Simulation summary

K<sub>3</sub>RaBr<sub>4</sub> in P6<sub>3</sub>/mmc, hexagonal by r²SCAN+rVV10 -> interstitial electron count per f.u. 0.07
PdGe/ZnSe (001) by r²SCAN -> interface energy per unit area 1.01 J/m2
NaAgCrBr6 in P312 by r²SCAN+U+rVV10 -> magnetic polarization J 0.095 T, spin polarisation at the Fermi level 99 %
Be<sub>3</sub>CdZn<sub>3</sub>Te<sub>7</sub> in R3m, rhombohedral by HISS -> calculated band-gap energy 2.63 eV
Sr2YSbO6 in P21/c, Si on Sb's site, in the growth that favours it most by r²SCAN with HSE06 band edges (remark: further charges may be stable) -> midgap formation energy 1.93 eV
Ba<sub>3</sub>P<sub>2</sub>O<sub>2</sub>Te<sub>6</sub> in P-3m1, trigonal by r²SCAN+rVV10 -> V/N 33.9 Å³ per atom
Cs3WH7 in Fmm2 by r²SCAN -> first-neighbor distance r(W–H) 1.78 Å, first-neighbor distance r(Cs–H) 2.89 Å
La<sub>3</sub>Co<sub>3</sub>Al in Cmcm, orthorhombic by r²SCAN -> La-5d N(E<sub>F</sub>) per eV per La atom 0.58, La-4f N(E<sub>F</sub>) per eV per La atom 0.073, Co-3d N(E<sub>F</sub>) per eV per Co atom 0.48, Al-3p N(E<sub>F</sub>) per eV per Al atom 0.48
ζ-Fe2N-type V<sub>2</sub>C (111) grown on monoclinic HfO<sub>2</sub> (11-1) by r²SCAN+rVV10 (remark: this method failed a lab check: work of separation) -> interfacial work of separation 2.45 J/m2
barite-type barium chromate by r²SCAN -> E<sub>hull</sub> 0.0 meV/atom, cohesive energy per atom 5.40 eV atom⁻¹, ρ<sub>calc</sub> 4.55 g/cm3 [observed: density 4.498 g/cm³ (orthorhombic, 288 K)]
NbRhS<sub>4</sub> in Pmn2<sub>1</sub>, orthorhombic by r²SCAN+rVV10 -> V/N 19.2 Å³ per atom
Ba3La3MgTe8 in R-3m by r²SCAN+rVV10 -> plasma energy ħω_p 1.94 eV, Fermi velocity v<sub>F</sub> (rms) 4.47 ×10⁵ m/s, ρ<sub>0</sub> × λ 58.7 ×10⁻¹⁶ Ω m², min. plasma freq. 1.93 eV, largest intraband plasma frequency 1.94 eV, product of resistivity and electron mean free path along the most favourable axis 57.7 ×10⁻¹⁶ Ω m²
BaCu<sub>2</sub>S<sub>3</sub> in Immm, orthorhombic by r²SCAN -> Ba 5p electron count per atom (filled states) 6.0, barycentre of the filled part of the Ba 5p band referenced to the Fermi energy -12.77 eV, Cu 3d electron count per atom (filled states) 9.5, barycentre of the filled part of the Cu 3d band referenced to the Fermi energy -2.74 eV, S 3p electron count per atom (filled states) 5.0, barycentre of the filled part of the S 3p band referenced to the Fermi energy -3.06 eV
GaSbO<sub>3</sub> in R-3, rhombohedral by r²SCAN+rVV10 -> electron effective mass in the ab plane 0.93 m_e, electron effective mass along [001] 3.2 m_e
Li<sub>3</sub>ZrV<sub>2</sub>Se<sub>6</sub> in C2/m, monoclinic by r²SCAN -> E<sub>hull</sub> 2 meV/atom, cohesive energy per atom 4.25 eV atom⁻¹, ρ<sub>calc</sub> 4.89 g/cm3
YTaS<sub>4</sub> in P2/m, monoclinic by r²SCAN+D3(BJ) -> orientationally averaged effective hole mass (harmonic average) 0.664 m_e, polycrystalline shear modulus in the Voigt-Reuss-Hill approximation 25.65 GPa, E<sub>Hill</sub> 62.32 GPa, polycrystalline Poisson's ratio ν (Hill average) 0.215
SrTa<sub>7</sub>O<sub>9</sub> in P4/mmm, tetragonal by HSE -> bulk modulus 240 GPa
SrIrZnGa in R3m, rhombohedral by r²SCAN -> spectral width of the hyperbolic regime 0.00 eV, absorptive part ε<sub>2</sub> of the interband dielectric function averaged from 800 to 2500 nm 23
MgZrPtZn in F-43m, cubic by r²SCAN -> bulk modulus 128 GPa
SrHg<sub>2</sub>Sn<sub>2</sub> in C2/m, monoclinic by r²SCAN with spin–orbit coupling (remark: The undoped crystal's own electrons and holes change the coefficient by 10 μV/K or more up to 10²¹ per cm³ at 300 K, up to 10²¹ at 600 K and up to 10²¹ at 900 K, and the second set's often at heavier doping and lower temperature too. Those values, of which some even have their sign reversed, hang on the overlap, and on giving electrons and holes the same relaxation time. r2SCAN can close a real gap) -> thermopower of the undoped material at 300 K assuming DOS-proportional scattering -3 μV/K, thermopower of the undoped material at 600 K assuming DOS-proportional scattering -1 μV/K, thermopower of the undoped material at 900 K assuming DOS-proportional scattering 0 μV/K
Ti<sub>4</sub>ZnC<sub>2</sub>Sb in P-6m2, hexagonal by r²SCAN -> Ti-3d N(E<sub>F</sub>) per eV per Ti atom 0.70, Zn-3d N(E<sub>F</sub>) per eV per Zn atom 0.016, C-2p N(E<sub>F</sub>) per eV per C atom 0.071, Sb-5s N(E<sub>F</sub>) per eV per Sb atom 0.035, Sb-5p N(E<sub>F</sub>) per eV per Sb atom 0.41
Sr<sub>2</sub>TaN<sub>3</sub> in C2/c, monoclinic, native Ta interstitial by DD-RSH-CAM (remark: further charges may be stable) -> trap level E<sub>t</sub> − E<sub>v</sub> (3+/5+) 1.47 eV, trap depth E<sub>c</sub> − E<sub>t</sub> (3+/5+) 2.53 eV, trap level E<sub>t</sub> − E<sub>v</sub> (+/3+) 2.35 eV, trap depth E<sub>c</sub> − E<sub>t</sub> (+/3+) 1.65 eV, trap level E<sub>t</sub> − E<sub>v</sub> (0/+) 2.80 eV, trap depth E<sub>c</sub> − E<sub>t</sub> (0/+) 1.20 eV
interface of Zn<sub>0.5</sub>Hg<sub>0.5</sub>S with Ge, coherently strained to (110)-oriented Ge by HSE06 with spin–orbit coupling -> E<sub>v</sub>(Zn0.5Hg0.5S) - E<sub>v</sub>(Ge) -1.49 eV, calculated energy gap of Zn0.5Hg0.5S 1.57 eV, calculated energy gap of Ge 0.716 eV
marcasite iron ditelluride, Te monovacancy by r²SCAN with HSE06 band edges (remark: further charges may be stable) -> PL FWHM (300 K, hole capture, initial charge -2) 0.19 eV